At the r2SCAN+rVV10 level, HfTaFe₄(11-21) in P-3m1 shows a surface energy σ of 3.16 J/m².
At the r2SCAN+rVV10 level, C₁₆H₁₅ClN₄O₂ in P-1 shows a Bader volume averaged over C sites of 8.9 Å^3, a Bader volume averaged over H sites of 6.2 Å^3, a Bader volume averaged over O sites of 18.0 Å^3, a Bader volume averaged over N sites of 11.9 Å^3 and a Bader volume averaged over Cl sites of 31.4 Å^3.
At the PBEsol+D3 level, BaLa2SnO6 in R3 (on the lattice of SrLa2SnO6) shows a theoretical band gap of 3.15 eV.
According to r²SCAN, ZrRuSi in P-62m (+1.2% shear strain between [1-100] and [0001]) has a DOS within ~0.2 eV of EF of 0.428 states/eV per atom, a strain energy of 0.906 meV/atom and a τ of 1.528 GPa.
According to r2SCAN+rVV10, C₁₅H₁₂O₅ in P-1 has an energy above the ground-state hull of 258 meV/atom, a cohesive energy of the solid of 5.20 eV atom⁻¹ and a mass density of 1.57 g/cm3.
According to HSE06, CaZr2SeO8 in Cmmm has a cell volume per atom of 12.0 A^3/atom.
At the r²SCAN level, Zr₄C₂Se in R-3m shows a N_4d(EF) of Zr in states/(eV·Zr atom) of 0.47, a N_2p(EF) of C in states/(eV·C atom) of 0.082 and a N_4p(EF) of Se in states/(eV·Se atom) of 0.043.
According to HSE06, Na₂Hf₂O₅ in C2/m has a theoretical band gap of 5.04 eV.
At the r²SCAN level, Ta₆Nb₃Mo in P2₁/m shows a bulk modulus of 199 GPa.
According to LDA, Cd₂Cu₅O₇ in R3m has a DOS within ~0.4 eV of EF of 0.874 states/eV per atom.
At the r²SCAN level, ScTiAu4 in P4/mmm shows an unsigned on-site spin magnetic moment (Ti, w/ SOC) of 0.45 Bohr magnetons.
According to r²SCAN, Ac₂SF₄ in R-3m has an electron DOS mass mde of 0.70 m_e, an effective DOS Nc (T = 300 K) of 1.5e+19 cm⁻³, an energy of the next conduction band above the lowest one of 0.95 eV, a hole mass of 2.3 m_e, a density-of-states mass md* for holes of 5.4 m_e and a valence-band effective DOS at room temperature of 3.2e+20 cm⁻³.
According to HSE06, CsTlF₄ in Pbcm has a theoretical band gap of 4.57 eV.
According to r2SCAN+rVV10, Rb2NbBr4Cl2 in I4/mmm has an energy above the ground-state hull of 0.0 meV/atom, a cohesive energy of the solid of 3.58 eV atom⁻¹ and a mass density of 3.93 g/cm3.
According to PBEsol, the (010) surface of CaGa2O4 in P212121 has a surface energy σ of 0.99 J/m².
At the r²SCAN level, ZnInRhO₄ in Imma shows a low-frequency dielectric constant of 10.9.